formula; space group; method; remark; result
CdPbSe2; P-6m2; rVV10; -; "unit cell volume (Z = 2) 282.9 Å³; volume per atom 35.37 Å³"
Pb3Sc5; P6_3/mcm; r2SCAN meta-GGA; -; "unit cell volume 389.1 Å³; number of formula units Z 2"
CuTb2O4; Cmce; r2SCAN+U; -; "unit cell volume 353.6 Å³; number of formula units Z 4"
wurtzite HgS; P63mc; BLYP; -; "unit cell volume 116.2 Å³; number of atoms in the cell 4"
Rh6MnCr5; Cmmm; DFT (PBEsol); "not the ground state; doubtful"; unit cell volume (Z = 2) 303.3 Å³
CaEuAuN; Cmcm; r2SCAN meta-GGA; -; "unit cell volume (16 atoms) 325.6 Å³; volume per atom 20.35 Å³"
Zr6Y2O15; Amm2; r2SCAN meta-GGA; -; "unit cell volume 553.4 Å³; number of formula units Z 2"
Ag3InGa3; P63/mmc; PET-OMat-S (machine-learned potential); -; "unit cell volume 287.3 Å³; number of atoms in the cell 14"
CrPdOSe; Pm; DFT-LDA; -; "unit cell volume 53.97 Å³; number of formula units Z 1"
CdInPSe; R3m; r2SCAN+SOC; -; "unit cell volume (hexagonal axes) 325.7 Å³; number of atoms in the cell 12"
carbon (C); R-3m; DFT-LDA; -; "unit cell volume (hexagonal axes) 106.0 Å³; number of atoms in the cell 12"
W; Im-3m; DFT (PBEsol); -; "unit cell volume (2 atoms) 31.41 Å³; volume per atom 15.71 Å³"